Simulation summary

With strained cells' stresses (r2SCAN+rVV10), we obtain for orthorhombic Sr3TaSb3O [#62] a longitudinal modulus CL as entered in AMSET of 58 GPa.
Calculations on monoclinic CuAu2NbTeSe3 [#8] (temperature: 600, bands: hse06, carriers: electrons, doping: 19) with strained cells' stresses (r2SCAN) yield a longitudinal modulus CL as entered in AMSET of 61 GPa.
With strained cells' stresses (r2SCAN), we obtain for tetragonal YAgCu4O8 [#82] (temperature: 900, bands: hse06, carriers: electrons, doping: 19) a longitudinal modulus CL as entered in AMSET of 216 GPa.
With strained cells' stresses (r2SCAN+rVV10), we obtain for tetragonal AgCdAlTe3 [#122] (temperature: 600, bands: hse06, carriers: electrons, doping: 19) a longitudinal modulus CL as entered in AMSET of 68 GPa.
Calculations on ScGa(BO3)2 [R-3] with strained cells' stresses (r2SCAN) yield a longitudinal modulus CL as entered in AMSET of 328 GPa.